First-principles data

## rock-salt SnS in Fm-3m
PET-OMat-S (machine-learned potential) results
volume of the conventional unit cell (Z = 4): 200.0 Å³
volume per atom: 25.01 Å³

## wurtzite magnesium telluride
GGA-PBE results
volume of the conventional unit cell: 137.9 Å³
number of atoms in the cell: 4
volume per atom: 34.47 Å³

## Fe6CoPt2Ni in P4mm
r²SCAN results
volume of the conventional unit cell: 125.1 Å³
number of atoms in the cell: 10

## KLa2FeO6 in R-3, rhombohedral
r²SCAN results
volume of the conventional unit cell (hexagonal axes): 423.6 Å³
number of formula units Z: 3

## P (phosphorus) in R-3m, rhombohedral
PET-OMAD-S+D3(BJ) (machine-learned potential) results
volume of the conventional unit cell (hexagonal axes): 462.1 Å³
number of atoms in the cell: 24

## Ag7AuIn2Sb in Cm, monoclinic
GGA-PBEsol results
volume of the conventional unit cell (Z = 2): 401.5 Å³

## LiLaAu2Zn2 in C2/m
r²SCAN results
volume of the conventional unit cell (Z = 2): 237.7 Å³

## MgHfSiO5 in Cc
MACE-MPA-0 (machine-learned potential) results
volume of the conventional unit cell (32 atoms): 401.8 Å³

## ScInS2 in R3m
PET-OMAD-S (machine-learned potential) results
volume of the conventional unit cell (hexagonal axes): 258.3 Å³
number of atoms in the cell: 12

## B1 scandium monosulfide
WC results
volume of the conventional unit cell: 136.8 Å³
number of atoms in the cell: 8

## IrSi2 in Pnnm, orthorhombic
HSE results
volume of the conventional unit cell: 92.03 Å³
number of formula units Z: 2

## TiTa2W2Cu2 in I4/mmm
r²SCAN results
volume of the conventional unit cell (14 atoms): 217.6 Å³
volume per atom: 15.54 Å³

## Bi12SbO20 in I23
r²SCAN results
volume of the conventional unit cell (Z = 2): 1099 Å³
volume per atom: 16.65 Å³

## PdPt4PbGe in P4/mmm, tetragonal
r²SCAN results
volume of the conventional unit cell (7 atoms): 117.5 Å³
volume per atom: 16.78 Å³

## zinc-blende GaSb in F-43m
r²SCAN results
volume of the conventional unit cell (Z = 4): 230.6 Å³
volume per atom: 28.83 Å³

## K2ThGeSeS3 in Pm, monoclinic
r²SCAN results
volume of the conventional unit cell: 221.0 Å³
number of atoms in the cell: 8

## MoMn3N in Pm-3m, cubic
r²SCAN results
volume of the conventional unit cell (Z = 1): 60.45 Å³

## SrPbSe2 in R-3m, rhombohedral
PET-OMat-S (machine-learned potential) results
volume of the conventional unit cell (hexagonal axes): 370.4 Å³
number of formula units Z: 3

## MgAl4HfN6 in Cm, monoclinic
PET-OMAD-S (machine-learned potential) results
volume of the conventional unit cell: 274.4 Å³
number of formula units Z: 2

## ZrSnS3Se in Cm, monoclinic
r²SCAN+D3(BJ) results
volume of the conventional unit cell: 573.9 Å³
number of atoms in the cell: 24

## rhombohedral chromium trichloride
rev-vdW-DF2 results
volume of the conventional unit cell (hexagonal axes): 523.9 Å³
number of formula units Z: 6

## SrCaPb2Se6 in I-42m
MACE-MPA-0 (machine-learned potential) results
volume of the conventional unit cell: 641.0 Å³
number of formula units Z: 2
volume per atom: 32.05 Å³

## Sc2SbTe5 in P2/m, monoclinic
r²SCAN+rVV10 results
volume of the conventional unit cell (80 atoms): 2492 Å³
volume per atom: 31.15 Å³

## Cr in Im-3m
B3LYP results
volume of the conventional unit cell: 28.56 Å³
number of atoms in the cell: 2

## Li3GeBO5 in Pna2_1, orthorhombic
r²SCAN results
volume of the conventional unit cell: 358.0 Å³
number of atoms in the cell: 40
volume per atom: 8.950 Å³

## ZrAgGe2 in P4/nmm
GGA-PBEsol results
volume of the conventional unit cell (8 atoms): 140.3 Å³
volume per atom: 17.54 Å³

## BaIrAgGa2 in P4/mmm, tetragonal
r²SCAN results
volume of the conventional unit cell: 121.5 Å³
number of formula units Z: 1

## InZr3N5 in Pbam, orthorhombic
r²SCAN results
volume of the conventional unit cell: 450.0 Å³
number of formula units Z: 4

## L1₁-ordered PtCu
EAM (force field) results
volume of the conventional unit cell (hexagonal axes, Z = 3): 76.86 Å³

## CaFeO(PO4) in C2/c, monoclinic
r²SCAN results
volume of the conventional unit cell: 364.2 Å³
number of atoms in the cell: 32
volume per atom: 11.38 Å³

## Hf3ZrO8 in P1, triclinic
GGA-PBEsol results
volume of the conventional unit cell: 136.5 Å³
number of atoms in the cell: 12

## BaAl2Ge2 in I4/mmm, tetragonal
r²SCAN results
remark: doubtful: it relaxed to a cell whose proportions differ from the given one's by over 8%
volume of the conventional unit cell: 239.7 Å³
number of formula units Z: 2
volume per atom: 23.97 Å³